| Crystal | Symmetry | Functional | Remark | Result |
|---|---|---|---|---|
| NaSr2CmTi4O12 | P-42m | r2SCAN | One compound that might be among its lowest competing phases, Na9Sr2Cm9Ti20O60 (structure by analogy, space group Pm, with 100 atoms in its primitive cell), went uncalculated, so the energy above the hull may be too low | energy above hull 16 meV/atom |
| Pb3MnBr8 | C222 | r2SCAN+U+rVV10 | - | energy above hull 60 meV/atom; density 5.19 g/cm³; formation energy with spin-orbit coupling -0.976 eV/atom |